Computed values

trigonal Mg3HgSTe3 (space group P3m1) / DFT (LDA) / unit-cell volume: 242.5 Å³ / number of atoms in the cell: 8 / volume per atom: 30.31 Å³
tetragonal PbPt2 (space group I4/mmm) / r2SCAN+rVV10 / unit-cell volume (Z = 2): 122.0 Å³
trigonal Sn2Zn2LaBa (space group P-3m1) / PET-OMat-S (machine-learned potential) / unit-cell volume: 176.7 Å³ / number of formula units Z: 1
monoclinic BiCrS2 (space group C2/m) / DFT-HSE06 / unit-cell volume: 174.1 Å³ / number of atoms in the cell: 8
orthorhombic CdSb (cadmium antimonide) (space group Pbca) / r2SCAN+rVV10 / unit-cell volume (16 atoms): 461.3 Å³
orthorhombic CsHO (space group Cmc21) / DFT-HSE06 / unit-cell volume: 232.5 Å³ / number of formula units Z: 4
hexagonal InAuZr (space group P63mc) / DFT-r2SCAN / unit-cell volume: 126.4 Å³ / number of atoms in the cell: 6
In14GaSn (space group P4/mmm) / DFT-r2SCAN / unit-cell volume (Z = 1): 414.2 Å³